| Crystal | Space group | System | Functional | Remark | Effective mass of electrons [m_e] |
|---|---|---|---|---|---|
| Br₃K₅O₂Rb₂ | I4/mmm, No. 139 | - | r2SCAN+rVV10 | - | 0.42 |
| C₁₆H₁₁ClO | P1, No. 1 | +1% biaxial strain in (001), no Poisson relaxation | r2SCAN+D3(BJ)-ATM | doubtful | 6.11 |
| HfTi2SnC4 | P3m1 | - | optB88-vdW | doubtful | 0.49 |
| Rb4Sm3BiSe8 | R-3m | - | r2SCAN+rVV10 | - | 0.68 |